First-principles data

With GFN1-xTB (tight binding), we obtain for Al6PAs5 (C222, no. 21) a bulk modulus of 68 GPa.
With DFT-PBEsol, we obtain for W3TaN4 (Amm2, no. 38) a density of states within about 0.2 eV of the Fermi level of 0.453 states/eV per atom, a shear modulus (Hill average) of 197.3 GPa, a Young's modulus (Hill average) of 507.1 GPa, a Poisson's ratio (Hill average) of 0.285, a longitudinal speed of sound in a polycrystal of 6.393 km/s and a transverse speed of sound in a polycrystal of 3.506 km/s.
With DFT-r2SCAN, we obtain for Sn3Ni2RhLa3 (P-62m, no. 189) a volume of 22.5 Å³/atom.
Calculations on LaO(OH) (P21/m) with DFT-r2SCAN yield a volume of 13.4 Å³/atom.
With r2SCAN+U+rVV10, we obtain for KTiSn2Cl8 (P2/m) a mean Bader charge (K) of 0.85 e, a mean Bader charge (Ti) of 1.93 e, a mean Bader charge (Sn) of 1.37 e and a mean Bader charge (Cl) of -0.69 e.
Calculations on ThCs2Cl6 (P-3m1, no. 164) with r2SCAN+rVV10 yield a field gradient Vzz (Cs) of -2.06 ×10²¹ V/m², a field gradient's asymmetry (Cs) of 0.00, a quadrupole coupling size (Cs) of 0.170 MHz, a highest NQR line (Cs) of 0.037 MHz, a field gradient Vzz (Th) of 10.2 ×10²¹ V/m² and a field gradient's asymmetry (Th) of 0.00.
With r2SCAN+rVV10, we obtain for Cmcm TiSi2(021) on Ia-3 Dy2O3(110) a shortest distance across of 1.73 Å and an interface dipole of 2.89 eV.
Calculations on holes in the valence band of CdCu2GeTe3Se (Cm, no. 8) with HSE06+SOC yield a highest power factor over relaxation time (300 K) of 4.8 ×10¹⁰ W/(m K² s), a highest power factor over relaxation time (600 K) of 17 ×10¹⁰ W/(m K² s) and a highest power factor over relaxation time (900 K) of 37 ×10¹⁰ W/(m K² s).
With r2SCAN shifted to the HSE06 gap, we obtain for NpCuNaSe3 (Cmcm, no. 63) a calculated onset above band gap of 0.14 eV, an onset of direct absorption at 10 per μm of 2.18 eV, a direct absorption at 589 nm of 6.0 per μm and an efficiency of an ideal solar cell 0.5 μm thick by direct absorption of 23.1 %.
Calculations on Co5Fe (C2/m, no. 12) with r2SCAN+SOC yield a spin magnetisation of 2.10 T.
Calculations on ZnCu2SiSe2S2 (C2, no. 5) (calculated at 600 K) with DFT-r2SCAN yield a frequency below which heat is carried in 100 nm grains (50%) of 44 cm-1 and a frequency below which heat is carried in 100 nm grains (90%) of 78 cm-1.
With DFT-r2SCAN, we obtain for RhBaH3 (C222_1, no. 20) a field gradient Vzz (Ba) of -7.74 ×10²¹ V/m², a field gradient's asymmetry (Ba) of 0.10, a quadrupole coupling size (Ba) of 44.2 MHz, a highest NQR line (Ba) of 22.1 MHz, a field gradient Vzz (Rh) of 11.5 ×10²¹ V/m² and a field gradient's asymmetry (Rh) of 0.22.